DFT results

At the r2SCAN + spin-orbit coupling level, TmNiSb (F-43m) (remark: The undoped crystal's own electrons and holes change the coefficient by 10 μV/K or more up to 10¹⁹ per cm³ at 600 K and up to 10²⁰ at 900 K, and the second set's often at heavier doping and lower temperature too. Those values hang on the gap, and on giving electrons and holes the same relaxation time. In the DFT code and without spin-orbit coupling, HSE06 gives these bands a gap of 0.41 eV) shows a thermoelectric power of the undoped crystal at room temperature with density-of-states scattering of 517 uV/K, a thermoelectric power of the undoped crystal at 600 K with density-of-states scattering of 261 uV/K and a thermoelectric power of the undoped crystal at 900 K with density-of-states scattering of 170 uV/K.

At the DFT-HSE06 level, rhombohedral Ag₇PdF₁₂ (No. 148) shows a computed band gap in one spin channel of 1.66 eV.

At the DFT-r2SCAN level, rhombohedral YNi₄ZnGa₂ (No. 166) shows an imaginary part of the interband dielectric function at 0.5 eV of 125, an imaginary part of the interband dielectric function at 0.75 eV of 50, an imaginary part of the interband dielectric function at 1 eV of 28, an imaginary part of the interband dielectric function at 1.25 eV of 27, an imaginary part of the interband dielectric function at 1.5 eV of 19 and an imaginary part of the interband dielectric function at 2 eV of 14.

According to r2SCAN+U, trigonal Sr₃Mn₂TaO₉ (No. 164) (remark: has imaginary modes) has a largest imaginary phonon frequency of -258 cm^-1 and an upper limit of the phonon spectrum of 881 cm^-1.

At the r2SCAN+U level, monoclinic MgZn₄Co₆O₁₆ (No. 8) shows a VB effective density of states at room temperature of 5.2e+20 per cm³, a VB1–VB2 splitting in the spin channel of the VBM of 0.09 eV and an energy offset to the valence-band maximum of the other spin channel of 0.05 eV.

At the r2SCAN with HSE06 band edges level, interstitial strontium in orthorhombic strontium yttrate (No. 63) (at the defect's most favorable μ limit) (remark: further charges may be stable) shows a defect formation energy of the +2 charge state for EF at the valence band edge of -2.88 eV, a defect formation energy of the +1 charge state for EF at the valence band edge of 1.70 eV and a defect formation energy of the 0 charge state for EF at the valence band edge of 6.37 eV.

According to r2SCAN+rVV10, PuSnBr6 (C2/m) has an energy above the convex hull of 82 meV per atom, an E_coh per atom of 3.28 eV/atom, a theoretical density of 5.08 g/cm³ and a heat of formation with spin-orbit effects included of -1.281 eV/atom.

At the DFT-r2SCAN level, monoclinic Zr₄Nb₂C₃Sb₃ (No. 15) shows an ωp of 3.39 eV, a square root of the mean-square Fermi velocity of 3.96 ×10⁵ m/s, a bulk resistivity × electron mean free path of 18.4 ×10⁻¹⁶ Ω m², a lowest plasma frequency ωp of 3.07 eV, a largest intraband plasma frequency of 3.65 eV and a resistivity × MFP along the best axis of 15.6 ×10⁻¹⁶ Ω m².